At the AMSET (on r²SCAN's bands) level, defect chalcopyrite ZnGa2Se4 [I-4] (light: 520, lifetime: 1, gap: HSE06, bands: semilocal, shift: -0.19) (remark: with an input set by hand) shows a mobility of electrons in the cell of 305.7 cm²/(V s) and a mobility of holes in the cell of 28.4 cm²/(V s).